First-principles data

r2SCAN run on lithium copper zinc telluride (LiCuZnTe2) (P-4m2), (114) surface finished: specific surface energy = 0.28 J/m²
r2SCAN run on Ta2WOs intermetallic (Fm-3m), (111) surface finished: specific surface energy = 3.72 J/m²
r2SCAN run on cubic Cs2AgSbCl6, (110) surface finished: specific surface energy = 0.20 J/m²
r2SCAN run on molybdenum oxide (MoO3) (P6_3cm), (10-10) surface finished: specific surface energy = 0.42 J/m²
r2SCAN run on layered perovskite Ca3Ti2O7, (010) surface (remark: perhaps lowered by a distortion) finished: specific surface energy = 0.96 J/m²
SevenNet-l3i5 (machine-learned potential) run on silver cadmium gallium oxide (AgCd2GaO4) (I-42m), (100) surface, film thickness 12.8 Å finished: specific surface energy = 1.00 J/m²
r2SCAN run on Na2PtSe2 (Cmc21), (010) surface, ending in Se over Na finished: specific surface energy = 0.51 J/m²
r2SCAN run on CsCl-type SmRh, (110) surface finished: specific surface energy = 1.22 J/m²